Simulation summary

Crystal, Space group, Theory, Result
L12 Ag₃Au, -, r²SCAN, shear modulus G 29.6 GPa; Young's modulus 81.8 GPa; negative ratio of transverse to axial strain 0.38; volumetric mass density 12.5 g/cm³; bulk modulus B 115 GPa; universal anisotropy index A^U 1.1
K₃MgZnBiO₆, C2, GGA-PBEsol, frequency of the lowest Γ-point optical mode (negative values denote imaginary frequencies) 103.1 cm-1